Calculated properties

| Crystal | Space group | Method | Result |
|---|---|---|---|
| Ta2WSnS8 | P3m1 | DFT-LDA | unit cell volume 221.4 Å³; number of atoms in the cell 12; volume per atom 18.45 Å³ |
| SrTiNiAs2 | F222 | MACE-MPA-0 (machine-learned potential) | unit cell volume (60 atoms) 1236 Å³ |
| BaRh2Zn | R-3m | DFT (PBEsol) | unit cell volume (hexagonal axes) 275.0 Å³; number of atoms in the cell 12 |
| BiNbO4 | P2/c | r2SCAN meta-GGA | unit cell volume 158.8 Å³; number of atoms in the cell 12; volume per atom 13.23 Å³ |
| Ti4PtZn | P4/mmm | LAK | unit cell volume (Z = 1) 99.47 Å³ |
| CdHg2ZnTe4 | Pmm2 | r2SCAN meta-GGA | unit cell volume 268.6 Å³; number of formula units Z 1 |
| Pb2CGe | R3m | DFT (PBEsol) | unit cell volume (hexagonal axes, Z = 3) 254.8 Å³ |
| KAs | P2_12_12_1 | r2SCAN meta-GGA | unit cell volume (Z = 8) 501.8 Å³; volume per atom 31.36 Å³ |